First-principles data

DFT (r2SCAN) predicts that Mn3GaC [Pm-3m] has an electrons per atom (filled shells, C 2p) of 3.6 and a band centre from the Fermi level (filled shells, C 2p) of -4.86 eV. r²SCAN+rVV10 gives C10H11N3OS [P-1] an electrons per atom (filled shells, C 2p) of 2.7, a band centre from the valence band top (filled shells, C 2p) of -4.85 eV, an electrons per atom (filled shells, H 1s) of 0.7, a band centre from the valence band top (filled shells, H 1s) of -5.07 eV, an electrons per atom (filled shells, O 2p) of 3.9 and a band centre from the valence band top (filled shells, O 2p) of -5.68 eV. DFT (r2SCAN) predicts that Y2Ni2Pt5Ga [P4/mbm] has an electrons per atom (filled shells, Y 4d) of 2.1, a band centre from the Fermi level (filled shells, Y 4d) of -3.34 eV, an electrons per atom (filled shells, Ni 3d) of 8.9, a band centre from the Fermi level (filled shells, Ni 3d) of -1.71 eV, an electrons per atom (filled shells, Pt 5d) of 9.0 and a band centre from the Fermi level (filled shells, Pt 5d) of -3.50 eV. DFT (r2SCAN) predicts that ScRhGa [P-62m] has an electrons per atom (filled shells, Sc 3d) of 1.7, a band centre from the Fermi level (filled shells, Sc 3d) of -2.30 eV, an electrons per atom (filled shells, Rh 4d) of 8.4, a band centre from the Fermi level (filled shells, Rh 4d) of -2.71 eV, an electrons per atom (filled shells, Ga 4s) of 1.2 and a band centre from the Fermi level (filled shells, Ga 4s) of -6.80 eV.